Calculated properties

DFT-r2SCAN run on orthorhombic LaPtGa2 (Cmcm) finished: unit cell volume = 330.4 Å³, number of atoms in the cell = 16